First-principles data

Q: What does r2SCAN give for CaLaAlO4 [I4mm, tetragonal]?
A: The elastic stiffness C11 is 283 GPa, the elastic stiffness C12 is 98.9 GPa, the elastic stiffness C13 is 132 GPa, the elastic stiffness C33 is 230 GPa, the elastic stiffness C44 is 103 GPa and the elastic stiffness C66 is 120 GPa.